DFT results

| compound | space group | theory | result |
|---|---|---|---|
| Ba8Bi5Sb | I-4 | r2SCAN+rVV10 | plasma frequency 1.55 eV; rms Fermi velocity 1.85 ×10⁵ m/s; resistivity times mean free path 44.7 ×10⁻¹⁶ Ω m² |
| CaLaPt2Ga2 | P-3m1 | DFT-r2SCAN | plasma frequency 4.83 eV; rms Fermi velocity 5.63 ×10⁵ m/s; resistivity times mean free path 13.0 ×10⁻¹⁶ Ω m²; lowest plasma frequency 3.48 eV; highest plasma frequency 5.39 eV; resistivity times mean free path along best axis 11.0 ×10⁻¹⁶ Ω m² |
| Zn₂Co₂B | P4/mbm, tetragonal | DFT-r2SCAN | plasma frequency 1.23 eV; rms Fermi velocity 2.35 ×10⁵ m/s; resistivity times mean free path 93.9 ×10⁻¹⁶ Ω m²; lowest plasma frequency 0.87 eV; highest plasma frequency 1.74 eV; resistivity times mean free path along best axis 77.9 ×10⁻¹⁶ Ω m² |
| Mo₂Y₅C₇ | Cmmm, orthorhombic | DFT-r2SCAN | plasma frequency 2.36 eV; rms Fermi velocity 3.56 ×10⁵ m/s; resistivity times mean free path 35.2 ×10⁻¹⁶ Ω m²; lowest plasma frequency 1.33 eV; highest plasma frequency 3.02 eV; resistivity times mean free path along best axis 21.8 ×10⁻¹⁶ Ω m² |